First-principles data

Compound & Space group & Functional & Result \\
\hline
monoclinic Ba6AsP2S & P21/c & r2SCAN+rVV10 & average Bader volume per Ba atom 34.2 Å3; average Bader volume per As atom 45.4 Å3; average Bader volume per P atom 48.1 Å3; average Bader volume per S atom 36.2 Å3 \\
cubic Ga2Ni6Pr3 & Im-3m & r²SCAN & average Bader volume per Pr atom 21.3 Å3; average Bader volume per Ni atom 14.4 Å3; average Bader volume per Ga atom 17.1 Å3 \\
hexagonal RhYAs & P-62m & r²SCAN & average Bader volume per Y atom 14.4 Å3; average Bader volume per Rh atom 19.7 Å3; average Bader volume per As atom 20.9 Å3 \\
orthorhombic RhNiW2 & Pmm2 & r²SCAN & average Bader volume per W atom 14.3 Å3; average Bader volume per Ni atom 11.8 Å3; average Bader volume per Rh atom 15.1 Å3 \\
monoclinic KRbGeTeSe2 & C2/m & r2SCAN+rVV10 & average Bader volume per Rb atom 29.5 Å3; average Bader volume per K atom 24.6 Å3; average Bader volume per Ge atom 17.9 Å3; average Bader volume per Te atom 46.0 Å3; average Bader volume per Se atom 45.9 Å3 \\
monoclinic La2BaTeO7 & P21/c & r²SCAN & average Bader volume per Ba atom 22.8 Å3; average Bader volume per La atom 18.0 Å3; average Bader volume per Te atom 8.4 Å3; average Bader volume per O atom 13.7 Å3 \\
rhombohedral Rh2V3Ta3 & R32 & r²SCAN & average Bader volume per Ta atom 15.7 Å3; average Bader volume per V atom 11.1 Å3; average Bader volume per Rh atom 20.7 Å3 \\
orthorhombic GdPoI & Pmmn & r2SCAN+rVV10 & average Bader volume per Gd atom 19.1 Å3; average Bader volume per Po atom 49.3 Å3; average Bader volume per I atom 51.2 Å3 \\